Simulation summary

With HSE06+D3, we obtain for CdNa2SiSe4 in No. 121 a magnetic moment of 0.00 μB/formula unit.

Calculations on RhNi2Cr in No. 123 with GGA-PBEsol yield a total magnetic moment per formula unit of 1.41 μB.

With PBE+U, we obtain for Ba2MnReO6 in R-3m a total magnetic moment of 4.0 μB/formula unit.

With r2SCAN+rVV10, we obtain for NdGaTe2 in P21/m (remark: 4f moments left out) a magnetic moment per formula unit of 0.00 μB.

Calculations on ScPtAs in F-43m with r2SCAN+rVV10 yield a total spin moment per formula unit of 0.00 μB.

Calculations on AuVS2 in R-3m with r²SCAN yield a total spin moment of 0.00 μB per formula unit.

Calculations on Co2NbMg in No. 123 with HSE (remark: other calculations of this phase find no net moment) yield a net magnetic moment of 1.89 μB per formula unit.

With HSE, we obtain for InAsF6 in R-3m a net magnetic moment per formula unit of 0.00 μB.

With r²SCAN, we obtain for CaSr5O6 in No. 12 a total magnetic moment of 0.00 μB/formula unit.

Calculations on Mg3Al2Se6 in R3 with r2SCAN+rVV10 yield a net moment of 0.00 μB per formula unit.

Calculations on ZnLa3Si3 in No. 63 with r²SCAN yield a magnetic moment per formula unit of 0.95 μB.

Calculations on MnHg2Cl6 in No. 12 with r2SCAN+U+rVV10 yield a net magnetic moment per formula unit of 0.00 μB.